First-principles data

* Y2RhPd3Ga4 in P-4m2: DFT (r2SCAN) σ_abs/V for a small spherical nanoparticle in water at λ = 400–700 nm 27 μm²/μm³, σ_abs/V for a small spherical nanoparticle in water at λ = 700–1350 nm 5.0 μm²/μm³
* Ag1 Ca1 In5 in P4/mmm, no. 123: DFT (r2SCAN) σ_abs/V for a small spherical nanoparticle in water at λ = 400–700 nm 13 μm²/μm³, σ_abs/V for a small spherical nanoparticle in water at λ = 700–1350 nm 2.6 μm²/μm³
* Ni1 Pt1 Rh1 Sc1 in Pmmm, no. 47: DFT (r2SCAN) σ_abs/V for a small spherical nanoparticle in water at λ = 400–700 nm 11 μm²/μm³, σ_abs/V for a small spherical nanoparticle in water at λ = 700–1350 nm 4.6 μm²/μm³
* D024 HfPd3 in P63/mmc: DFT (r2SCAN) σ_abs/V for a small spherical nanoparticle in water at λ = 400–700 nm 6.8 μm²/μm³, σ_abs/V for a small spherical nanoparticle in water at λ = 700–1350 nm 2.2 μm²/μm³
* Rh3 Sc2 Ti1 in Cmmm, no. 65: DFT (r2SCAN) σ_abs/V for a small spherical nanoparticle in water at λ = 400–700 nm 15 μm²/μm³, σ_abs/V for a small spherical nanoparticle in water at λ = 700–1350 nm 6.4 μm²/μm³
* Au2ZnSb in C2/m: DFT (r2SCAN) σ_abs/V for a small spherical nanoparticle in water at λ = 400–700 nm 12 μm²/μm³, σ_abs/V for a small spherical nanoparticle in water at λ = 700–1350 nm 2.2 μm²/μm³
* Cu4SbP10 in R3m: DFT (r2SCAN) σ_abs/V for a small spherical nanoparticle in water at λ = 400–700 nm 9.2 μm²/μm³, σ_abs/V for a small spherical nanoparticle in water at λ = 700–1350 nm 4.6 μm²/μm³
* Ga1 Mg8 Rh2 in C2/m, no. 12: DFT (r2SCAN) σ_abs/V for a small spherical nanoparticle in water at λ = 400–700 nm 14 μm²/μm³, σ_abs/V for a small spherical nanoparticle in water at λ = 700–1350 nm 3.7 μm²/μm³
* Ba2 Ga1 Pt1 Rh1 in P4/nmm, no. 129: DFT (r2SCAN) σ_abs/V for a small spherical nanoparticle in water at λ = 400–700 nm 18 μm²/μm³, σ_abs/V for a small spherical nanoparticle in water at λ = 700–1350 nm 8.6 μm²/μm³
* Bi2 P1 Pd6 in Fm-3m, no. 225: DFT (r2SCAN) σ_abs/V for a small spherical nanoparticle in water at λ = 400–700 nm 15 μm²/μm³, σ_abs/V for a small spherical nanoparticle in water at λ = 700–1350 nm 4.5 μm²/μm³
* Ag8 Ca3 in C2/m, no. 12: DFT (r2SCAN) σ_abs/V for a small spherical nanoparticle in water at λ = 400–700 nm 41 μm²/μm³, σ_abs/V for a small spherical nanoparticle in water at λ = 700–1350 nm 4.3 μm²/μm³
* Al2 Pd1 Pt2 in P4/mbm, no. 127: DFT (r2SCAN) σ_abs/V for a small spherical nanoparticle in water at λ = 400–700 nm 18 μm²/μm³, σ_abs/V for a small spherical nanoparticle in water at λ = 700–1350 nm 6.0 μm²/μm³